Computed values

At the r2SCAN+U level, Ra2MnB6O12 (R-3) shows an electron band mass of 0.46 mₑ.
According to DFT (r2SCAN), CaNiSn (C2/m) has a CIE L* of 74, a CIELAB a* (+ red, − green) of 0.00, a CIELAB b* (+ yellow, − blue) of 9 and a C* of 9.
According to DFT (r2SCAN), Mn4FeGe3 (P-31m) has a lowest E_f (antisite pair) of 0.19 eV.
According to DFT (r2SCAN), ScNiSb2 (P4/nmm) has a mean atomic volume of 20.3 A^3/atom.
According to r2SCAN+rVV10, C3H4N2OS (P2_1/c) has an energy separation ΔE to the next valence band of 0.00 eV.
According to DFT (r2SCAN), ZrTaNi (Fmmm) has a density of states at the Fermi level with spin-orbit coupling of 0.77 per eV per atom and an E_coh (SOC) of 6.15 eV/atom.
According to DFT (r2SCAN), Er4Ni13C4 (Cmmm) has an ε1 at 633 nm of -0.86 and an imaginary relative permittivity (2nk) at 633 nm of 20.
At the r2SCAN+rVV10 level, the 119Sn Mössbauer spectrum of NaInSn2Br8 (P2/m) shows a tin isomer shift referenced to SnO2 or CaSnO3 of 4.12 mm/s, a Sn quadrupole splitting of 0.34 mm/s, a main component Vzz of the EFG tensor at Sn of -3.79 ×10²¹ V/m² and an electric field gradient asymmetry η at the tin nucleus of 0.65.
At the DFT (r2SCAN) level, the 119Sn Mössbauer spectrum of CuAgSn (Immm) shows a tin isomer shift referenced to SnO2 or CaSnO3 of 2.32 mm/s, a Sn quadrupole splitting of 0.44 mm/s, a main component Vzz of the EFG tensor at Sn of -5.09 ×10²¹ V/m² and an electric field gradient asymmetry η at the tin nucleus of 0.48.
According to derived from HSE06, and from the study of self-trapping (r2SCAN, with the carrier's self-interaction removed), with any spin-orbit correction, Ac2BeO4 (P2_1/c) has a theoretical bandgap with any SOC correction, minus the depth of the hole polaron level of 3.58 eV.
According to hybrid DFT (HSE06), K2NF7 (P-1) has a theoretical Eg (direct) of 4.55 eV.
At the r2SCAN+rVV10 level, Pm-3m ThRh3(100) on Fm-3m TaN(100) shows a shortest interfacial contact distance of 2.32 angstrom and a contact potential of 1.69 eV.